When BaPt4P6 (space group C2/c, #15) is calculated with r2SCAN, the cell volume V is 780.1 Å³ and the number of atoms in the cell is 44.